Calculated properties

According to DFT (r2SCAN), barium platinum tin germanide (BaPtSnGe2) (space group I4mm, tetragonal) has a unit cell volume (10 atoms) of 235.1 Å³.
According to DFT (LDA), carbon dioxide (space group P42/mnm, tetragonal) has a unit cell volume of 72.27 Å³, a number of formula units Z of 2 and a volume per atom of 12.04 Å³.